{"compound": "orthorhombic Zn2InTaN4", "space_group": "Pmn21", "system": "at 600 K", "method": "r2SCAN meta-GGA", "median phonon MFP for thermal transport [nm]": 73, "median group velocity of heat-carrying phonons [km/s]": 2.6, "median relaxation time of heat-carrying phonons [ps]": 25}
{"compound": "CaZnOS", "space_group": "Cmc21", "system": "at 300 K", "method": "r2SCAN meta-GGA", "median phonon MFP for thermal transport [nm]": 41, "median group velocity of heat-carrying phonons [km/s]": 2.8, "median relaxation time of heat-carrying phonons [ps]": 14}
{"compound": "monoclinic YBiO3", "space_group": "C2/c", "system": "at 600 K", "method": "r2SCAN meta-GGA", "median phonon MFP for thermal transport [nm]": 4.3, "median group velocity of heat-carrying phonons [km/s]": 1.7, "median relaxation time of heat-carrying phonons [ps]": 3.6}
{"compound": "monoclinic Li5NbO5", "space_group": "C2/c", "system": "at 300 K", "method": "r2SCAN meta-GGA", "median phonon MFP for thermal transport [nm]": 16, "median group velocity of heat-carrying phonons [km/s]": 3.8, "median relaxation time of heat-carrying phonons [ps]": 4.0}
{"compound": "Ca2InRuO6", "space_group": "P21/c", "system": "at 600 K", "method": "r2SCAN meta-GGA", "median phonon MFP for thermal transport [nm]": 15, "median group velocity of heat-carrying phonons [km/s]": 3.4, "median relaxation time of heat-carrying phonons [ps]": 3.8}
{"compound": "trigonal In4Sb2S9", "space_group": "P-3c1", "system": "at 300 K", "method": "r2SCAN meta-GGA", "median phonon MFP for thermal transport [nm]": 12, "median group velocity of heat-carrying phonons [km/s]": 2.0, "median relaxation time of heat-carrying phonons [ps]": 5.4}
{"compound": "monoclinic Pb2CdTeO6", "space_group": "C2/c", "system": "at 300 K", "method": "r2SCAN meta-GGA", "median phonon MFP for thermal transport [nm]": 11, "median group velocity of heat-carrying phonons [km/s]": 1.8, "median relaxation time of heat-carrying phonons [ps]": 5.9}
{"compound": "orthorhombic Ca2MoO4", "space_group": "Pbca", "system": "at 300 K", "method": "r²SCAN+U", "median phonon MFP for thermal transport [nm]": 29, "median group velocity of heat-carrying phonons [km/s]": 3.3, "median relaxation time of heat-carrying phonons [ps]": 7.6}
{"compound": "thortveitite-type lutetium pyrosilicate", "system": "at 300 K", "method": "r2SCAN meta-GGA", "median phonon MFP for thermal transport [nm]": 68, "median group velocity of heat-carrying phonons [km/s]": 3.0, "median relaxation time of heat-carrying phonons [ps]": 17}
{"compound": "orthorhombic Ba2VS3F2", "space_group": "Pnma", "system": "at 600 K", "method": "r2SCAN meta-GGA", "median phonon MFP for thermal transport [nm]": 17, "median group velocity of heat-carrying phonons [km/s]": 2.1, "median relaxation time of heat-carrying phonons [ps]": 6.0}
{"compound": "hexagonal MoRu7", "space_group": "P-6m2", "system": "at 600 K", "method": "r2SCAN meta-GGA", "median phonon MFP for thermal transport [nm]": 17, "median group velocity of heat-carrying phonons [km/s]": 2.6, "median relaxation time of heat-carrying phonons [ps]": 7.3}
{"compound": "tetragonal CuMgO2", "space_group": "I41/amd", "system": "at 600 K", "method": "r2SCAN meta-GGA", "median phonon MFP for thermal transport [nm]": 43, "median group velocity of heat-carrying phonons [km/s]": 3.8, "median relaxation time of heat-carrying phonons [ps]": 7.0}
{"compound": "Er3O2F5", "space_group": "Pnma", "system": "at 300 K", "method": "r2SCAN meta-GGA", "median phonon MFP for thermal transport [nm]": 22, "median group velocity of heat-carrying phonons [km/s]": 2.5, "median relaxation time of heat-carrying phonons [ps]": 7.9}
{"compound": "SrFeTeO6", "space_group": "C2", "system": "at 600 K", "method": "r²SCAN+U", "median phonon MFP for thermal transport [nm]": 11, "median group velocity of heat-carrying phonons [km/s]": 2.9, "median relaxation time of heat-carrying phonons [ps]": 3.9}
{"compound": "orthorhombic barium thioaluminate", "space_group": "Cccm", "system": "at 300 K", "method": "r²SCAN+rVV10", "median phonon MFP for thermal transport [nm]": 18, "median group velocity of heat-carrying phonons [km/s]": 2.6, "median relaxation time of heat-carrying phonons [ps]": 6.5}
{"compound": "triclinic Lu2Co(SO4)2(TeO3)2", "space_group": "P-1", "system": "at 600 K", "method": "r²SCAN+U", "median phonon MFP for thermal transport [nm]": 13, "median group velocity of heat-carrying phonons [km/s]": 2.2, "median relaxation time of heat-carrying phonons [ps]": 5.0}
{"compound": "cubic CuFe5O8", "space_group": "F-43m", "system": "at 300 K", "method": "r²SCAN+U", "median phonon MFP for thermal transport [nm]": 95, "median group velocity of heat-carrying phonons [km/s]": 3.3, "median relaxation time of heat-carrying phonons [ps]": 25}
{"compound": "tetragonal Nb3Si2", "space_group": "P4/mbm", "system": "at 600 K", "method": "r2SCAN meta-GGA", "median phonon MFP for thermal transport [nm]": 38, "median group velocity of heat-carrying phonons [km/s]": 3.2, "median relaxation time of heat-carrying phonons [ps]": 13}
{"compound": "orthorhombic Rb2PtS2", "space_group": "Immm", "system": "at 600 K", "method": "r²SCAN+rVV10", "median phonon MFP for thermal transport [nm]": 10, "median group velocity of heat-carrying phonons [km/s]": 2.2, "median relaxation time of heat-carrying phonons [ps]": 4.8}
{"compound": "orthorhombic MgNiPdO4", "space_group": "Imma", "system": "at 600 K", "method": "r²SCAN+U", "median phonon MFP for thermal transport [nm]": 83, "median group velocity of heat-carrying phonons [km/s]": 3.6, "median relaxation time of heat-carrying phonons [ps]": 19}
{"compound": "YZnAsO", "space_group": "R-3m", "system": "at 600 K", "method": "r2SCAN meta-GGA", "median phonon MFP for thermal transport [nm]": 20, "median group velocity of heat-carrying phonons [km/s]": 2.8, "median relaxation time of heat-carrying phonons [ps]": 6.6}
{"compound": "pyroxene SrCoGe2O6", "system": "at 600 K", "method": "r²SCAN+U", "median phonon MFP for thermal transport [nm]": 15, "median group velocity of heat-carrying phonons [km/s]": 2.8, "median relaxation time of heat-carrying phonons [ps]": 4.8}
{"compound": "monoclinic NaMnF4", "space_group": "P21/c", "system": "at 300 K", "method": "r²SCAN+U", "median phonon MFP for thermal transport [nm]": 7.8, "median group velocity of heat-carrying phonons [km/s]": 2.6, "median relaxation time of heat-carrying phonons [ps]": 2.5}
{"compound": "tetragonal Sr2FeAlO6", "space_group": "P4/mmm", "system": "at 600 K", "method": "r²SCAN+U", "median phonon MFP for thermal transport [nm]": 6.0, "median group velocity of heat-carrying phonons [km/s]": 3.5, "median relaxation time of heat-carrying phonons [ps]": 2.0}